DFT results

the study of adsorption in the RPA (on RPBE's orbitals and structures) gives the (001) surface of WSi in P4/nmm (sites: 2) an energy of CO on one atom less that at its best other site, in the RPA of 0.14 eV.